First-principles data

- HgMgO2(11-26) slab [R-3m], outermost layer O, subsurface MgHg, from the bulk band edges: r²SCAN surface ionization energy 7.04 eV
- TeSe2 [R-3m], two-dimensional crystal, 1L: HSE06+D3 surface ionization energy 5.82 eV
- TaTiBiO6(10-12) slab [P-31c], outermost layer 2 O, subsurface 2 O and TiTa, from the bulk band edges: r²SCAN surface ionization energy 6.23 eV
- yttrium oxytelluride(001) slab [I4/mmm]: r²SCAN surface ionization energy 6.16 eV
- IrInBa4O8(041) slab [Cmmm], outermost layer BaO, subsurface In and 2 O, from the bulk band edges: HSE06 surface ionization energy 3.94 eV
- Zn3Se2S(010) slab [Cc], outermost layer Zn2Se2, subsurface Zn2SeS, from the bulk band edges: r²SCAN surface ionization energy 6.01 eV
- ilmenite-type zinc metastannate(10-14) slab, outermost layer O, subsurface 2 O, from the bulk band edges: r²SCAN surface ionization energy 7.78 eV
- HgCuSCl(010) slab [Pmma], outermost layer HgS, subsurface CuCl, from the bulk band edges: HSE06 surface ionization energy 5.42 eV
- Rb2U2O7 [P21/c], (010) surface, ending in 2 O over RbUO, from the bulk band edges: HSE06 surface ionization energy 5.23 eV
- C10H12Br4N2Pb(111) slab [C2/m], outermost layer Br, subsurface Br and 2 H, from the bulk band edges: HSE06 surface ionization energy 6.18 eV
- Ga4SbAs3 [P-43m], (100) surface, ending in half a plane of SbAs over 2 Ga, from the bulk band edges: HSE06 surface ionization energy 5.16 eV
- CdSiN2 [I-42d], (101) surface, ending in half a plane of N over Cd, from the bulk band edges: r²SCAN surface ionization energy 5.04 eV
- VTiMgO4(110) slab [P4_122]: r2SCAN+U surface ionization energy 3.41 eV
- MoCu3La4O12(011) slab [P2_1/m], outermost layer O, subsurface 2 O and La2MoO, from the bulk band edges: r²SCAN surface ionization energy 5.85 eV
- InTl4Br5(100) slab [I4/m], thickness t = 15.5 Å: vdW-DF3-opt1 surface ionization energy 5.39 eV
- Gd2NCl3 [Pbcn], (110) surface, ending in half a plane of Cl over Cl, pattern: 2 of 2 that end so, from the bulk band edges: r²SCAN surface ionization energy 6.57 eV
- potassium tetrachlorocobaltate(100) slab [P2_1/c], outermost layer K, subsurface Cl, from the bulk band edges: r2SCAN+U+rVV10 surface ionization energy 6.09 eV
- HfSr2S4(111) slab [Pbam]: r2SCAN+rVV10 surface ionization energy 4.72 eV
- zinc borate phosphate(010) slab [Cm], outermost layer a half layer of Zn, subsurface BO2, from the bulk band edges: HSE06 surface ionization energy 7.58 eV
- K2AgHgAsSe [P-3m1], (11-28) surface: r2SCAN+rVV10 surface ionization energy 3.90 eV
- MnPt2Se6 [P-31m], (0001) surface: r²SCAN surface ionization energy 5.63 eV
- pseudocubic Si3P4(100) slab [P-43m], outermost layer Si, subsurface 2 P, from the bulk band edges: r²SCAN surface ionization energy 5.06 eV
- V2MgAg2BaO8(10-10) slab [P-3], outermost layer AgO (out of AgVO2), subsurface VO (out of AgVO2) and O, from the bulk band edges: HSE06 surface ionization energy 7.29 eV
- WNbLiO6(100) slab [P-42_1m], thickness t = 9.4 Å: r2SCAN+rVV10 surface ionization energy 8.01 eV
- MoLa2N4(011) slab [P2_1/c], outermost layer N, subsurface N and LaN, from the bulk band edges: r²SCAN surface ionization energy 4.05 eV
- Ge2SnF8, two-dimensional crystal: HISS ionization potential 8.42 eV
- phosphorus heptabromide(011) slab [Pnma], outermost layer a half layer of Br, subsurface Br, Br, 2 Br and Br, from the bulk band edges: HSE06 surface ionization energy 7.42 eV
- double perovskite UMgBa2O6(100) slab, outermost layer Ba2O2, subsurface MgUO4, from the bulk band edges: r²SCAN surface ionization energy 4.37 eV
- Rh2FeS4(100) slab [Fd-3m], outermost layer 2 S, subsurface 2 Rh, from the bulk band edges: HSE06 surface ionization energy 6.46 eV
- AlRb6Sb3(10-1) slab [P2_1/m]: r2SCAN+rVV10 surface ionization energy 1.92 eV
- Sn4MnTe5(110) slab [I4], thickness t = 20.7 Å: r2SCAN+rVV10 (remark: not the ground state) surface ionization energy 4.34 eV
- CdBr2Cl3(1-10) slab [P-1]: r2SCAN+rVV10 surface ionization energy 6.65 eV